{"formula": "GeLaO8SiTa", "sg": "I-4m2", "xc": "DFT (PBEsol)", "conventional cell volume (24 atoms) [Å³]": 296.3}
{"formula": "GaNbO6Sr2", "sg": "Fm-3m", "xc": "PBE0", "conventional cell volume (Z = 4) [Å³]": 488.8}
{"formula": "rock-salt calcium monoselenide", "sg": "Fm-3m", "xc": "SCAN", "conventional cell volume (8 atoms) [Å³]": 209.5}
{"formula": "Y2NiIr", "sg": "Fm-3m", "xc": "DFT (r2SCAN)", "conventional cell volume [Å³]": 313.4, "number of formula units Z": 4}
{"formula": "GeLaMg2N", "sg": "Cmcm", "xc": "DFT (r2SCAN)", "conventional cell volume (Z = 4) [Å³]": 377.4}
{"formula": "MoRu2W3", "sg": "Amm2", "xc": "DFT (PBEsol)", "conventional cell volume [Å³]": 179.4, "number of formula units Z": 2}
{"formula": "BiCaMgPSr", "sg": "Cmc2_1", "xc": "DFT (r2SCAN)", "conventional cell volume [Å³]": 588.1, "number of formula units Z": 4}
{"formula": "AsBr2Cd3Cl", "sg": "Pm", "xc": "DFT (PBEsol)", "conventional cell volume [Å³]": 236.1, "number of formula units Z": 1}
{"formula": "Ga2AlInAs3Sb", "sg": "Cm", "xc": "DFT (r2SCAN)", "conventional cell volume [Å³]": 409.7, "number of formula units Z": 2}
{"formula": "Co4GaPt4", "sg": "I4/mmm", "xc": "DFT (r2SCAN)", "conventional cell volume (18 atoms) [Å³]": 240.8}
{"formula": "Cd2S3Zn", "sg": "P3m1", "xc": "DFT (LDA)", "conventional cell volume [Å³]": 134.4, "number of formula units Z": 1}
{"formula": "NiCrO4", "sg": "Cmcm", "xc": "r²SCAN+rVV10", "conventional cell volume [Å³]": 266.6, "number of atoms in the cell": 24}